{"compound": "monoclinic intermetallic MgIn₂Bi₂", "space_group": "No. 8", "method": "r2SCAN+rVV10", "states at Fermi level with spin-orbit coupling [per eV per atom]": 0.25}
{"compound": "tetragonal intermetallic Sc₂MoGa₅", "space_group": "No. 107", "method": "r²SCAN", "volume [Å³ per atom]": 16.6}
{"compound": "Bi2NiTiO6", "space_group": "P21/c", "method": "r2SCAN+U", "Neel temperature [K]": 11, "mean field temperature [K]": 16, "Curie Weiss temperature [K]": -13, "magnon bandwidth [meV]": 4.3, "fastest magnon speed [km/s]": 2.8}
{"compound": "trigonal intermetallic SrLa₂Ru", "space_group": "No. 164", "method": "r²SCAN", "site moments (Ru) [μB]": 0.03}
{"compound": "Ti(0001) (P6₃/mmc)/RbCl(100) (Fm-3m)", "method": "r2SCAN+rVV10", "shortest distance across [Å]": 2.63, "interface dipole [eV]": 3.65}
{"compound": "PdPtIn2", "space_group": "P4/mmm", "method": "r²SCAN", "calculated band gap [eV]": 0.00}
{"compound": "quaternary Heusler MnFeCoSi", "method": "r²SCAN", "density [g/cm³]": 7.64, "energy above competing phases [meV/atom]": 71, "cohesive energy [eV/atom]": 4.62, "states at Fermi level [per eV per atom]": 0.31}
{"compound": "SiN2", "space_group": "Pa-3", "system": "+2% uniaxial strain along [111]", "method": "GFN1-xTB (tight binding)", "volume [Å³ per atom]": 7.8}
{"compound": "Mg6Au10Zn", "space_group": "P-31m", "method": "r²SCAN", "interband ε2 (0.5 eV)": 118, "interband ε2 (0.75 eV)": 91, "interband ε2 (1 eV)": 54, "interband ε2 (1.25 eV)": 34, "interband ε2 (1.5 eV)": 25, "interband ε2 (2 eV)": 10}
{"compound": "ZnS/Zn0.4375Mg0.5625S on ZnS(001)", "method": "HSE06 + SOC", "electron barrier from the first layer into the second [eV]": 0.0868, "hole barrier from the first layer into the second [eV]": 0.472, "calculated first layer's gap [eV]": 3.39, "calculated second layer's gap [eV]": 3.95}
{"compound": "tetragonal manganese aluminum tin germanide (Mn₄AlSnGe)", "space_group": "No. 129", "method": "r²SCAN", "formation energy [eV per atom]": -0.11}
{"compound": "tetragonal ordered In₀.₅Ga₀.₅Bi", "space_group": "No. 122", "system": "(110)-oriented surface, 4.6 Å film", "method": "BEEF-vdW", "surface ionization energy [eV]": 4.56}
{"compound": "monoclinic intermetallic RbAu₂In₂", "space_group": "No. 12", "method": "r²SCAN", "electrons per atom (filled shells, In 5p)": 2.1, "band centre from the Fermi level (filled shells, In 5p) [eV]": -2.75}
{"compound": "BaSrAlNbO6", "space_group": "F-43m", "system": "interstitial F", "method": "the study of a defect (r2SCAN, against HSE06's band edges)", "defect's formation energy in mid-gap, under the growth that favours it [eV]": 3.89, "mid-gap cost of interstitial F from its element [eV]": 0.08}
{"compound": "orthorhombic protactinium uranium nitride (Pa₃UN₇)", "space_group": "No. 63", "method": "r²SCAN", "energy above hull [meV/atom]": 13, "cohesive energy [eV/atom]": 7.17, "density [g/cm³]": 10.97, "formation energy with spin-orbit coupling [eV/atom]": -1.928}
{"compound": "EuIF", "space_group": "P4/nmm", "method": "r2SCAN+rVV10", "exfoliation energy [meV/Å²]": 16.2, "exfoliation energy [meV/atom]": 48, "layer ionisation energy [eV]": 3.81}
{"compound": "tetragonal calcium rhodium nickel silicide (CaRhNiSi₂)", "space_group": "No. 119", "method": "SevenNet-l3i5 (machine-learned potential)", "lowest optical phonon at the zone centre (negative if imaginary) [cm⁻¹]": 145.7}
{"compound": "trigonal CaMg₂(PO₄)₂", "space_group": "No. 147", "method": "r²SCAN", "bulk over shear modulus": 2.77, "longitudinal sound speed [km/s]": 7.09, "transverse sound speed [km/s]": 3.50, "mean sound speed [km/s]": 3.93, "Debye temperature [K]": 493, "minimum lattice thermal conductivity [W/(m K)]": 1.4}
{"compound": "WZ GaAs", "method": "TASK", "electron effective mass [electron masses]": 0.08, "measured": "GaAs (zincblende, F-43m): electron mass = 0.065 m_e (300 K)"}
{"compound": "CaLa2Mn3O9", "space_group": "P-3c1", "method": "HSE", "calculated gap of one spin [eV]": 4.76}
{"compound": "cubic ScZr₃CN₃", "space_group": "No. 221", "method": "r²SCAN", "magnetic moment [μB per atom]": 0.00}
{"compound": "Ba3SbP", "space_group": "Cmmm", "method": "r2SCAN+rVV10", "field gradient Vzz (P) [×10²¹ V/m²]": -1.71, "field gradient's asymmetry (P)": 0.25}
{"compound": "Li2O2", "space_group": "P-62m", "method": "r2SCAN shifted to the HSE06 gap", "refractive index at 589 nm (across c)": 1.51, "refractive index at 589 nm (along c)": 1.88}
{"compound": "LaNiZn", "space_group": "Pnma", "method": "r²SCAN", "interband ε2 (3 eV)": 14, "interband ε2 (5 eV)": 6.0}
{"compound": "triclinic lutetium yttrium oxide (Lu₃Y₁₃O₂₄)", "space_group": "No. 1", "method": "r²SCAN", "remark": "signs depend on the cell's orientation", "ions' part of the Pockels coefficient (r11) [pm/V]": 0.07, "ions' part of the Pockels coefficient (r23) [pm/V]": 0.05, "ions' part of the Pockels coefficient (r43) [pm/V]": -0.03, "ions' part of the Pockels coefficient (r32) [pm/V]": -0.03, "ions' part of the Pockels coefficient (r33) [pm/V]": 0.04, "ions' part of the Pockels coefficient (r62) [pm/V]": -0.01}
{"compound": "orthorhombic sodium copper chromium fluoride (Na₂CuCrF₇)", "space_group": "No. 62", "method": "r2SCAN+U shifted to the HSE06 gap", "refractive index at long wavelengths": 1.45, "electronic permittivity": 2.11, "refractive index at 589 nm": 1.46, "birefringence at long wavelengths": 0.047, "birefringence at 589 nm": 0.053, "Abbe number": 58}
{"compound": "tetragonal ordered BaW₀.₅Mo₀.₅O₄", "space_group": "No. 82", "method": "r²SCAN", "remark": "signs depend on the cell's orientation", "piezoelectric strain coefficient (d14) [pC/N]": 0.5, "piezoelectric strain coefficient (d15) [pC/N]": -0.2, "piezoelectric strain coefficient (d31) [pC/N]": 0.1, "piezoelectric strain coefficient (d36) [pC/N]": -0.1}
{"compound": "orthorhombic Be₂InAsTe₂", "space_group": "No. 36", "method": "r2SCAN+rVV10", "magnetic moment [μB per atom]": 0.00}
{"compound": "tetragonal francium strontium vanadium oxide (Fr₂SrV₄O₁₂)", "space_group": "No. 123", "method": "r2SCAN+U", "mean phonon frequency (Fr) [cm-1]": 53, "mean phonon frequency (Sr) [cm-1]": 117, "mean phonon frequency (V) [cm-1]": 414, "mean phonon frequency (O) [cm-1]": 409}
{"compound": "orthorhombic intermetallic WRu₃", "space_group": "No. 65", "system": "on the lattice of WMo3", "method": "r²SCAN", "lowest optical phonon at the zone centre (negative if imaginary) [cm⁻¹]": -198.9}
{"compound": "monoclinic BaAuBSe₃", "space_group": "No. 12", "system": "at 6 GPa", "method": "HSE", "lowest optical phonon at the zone centre (negative if imaginary) [cm⁻¹]": 23.83}
{"compound": "BaPb3F8", "space_group": "Pm-3m", "method": "SCAN", "remark": "doubtful: it includes the strain energy of another functional's geometry", "formation energy [eV per atom]": -2.98}